Simulation summary

With DFT-r2SCAN, we obtain for NaSbP2S6 (P21/c) a formation energy of -0.5 eV/atom. With DFT-r2SCAN, we obtain for V54N (P-4m2) (no spin) a formation energy of 0.0 eV/atom. Calculations on Sc2VPO8 (I-4m2) (1 + 1 superlattice) with DFT-r2SCAN yield a formation energy of -3.2 eV/atom. Calculations on CmPt2 (Fd-3m) with DFT-r2SCAN yield a formation energy of -1.1 eV/atom.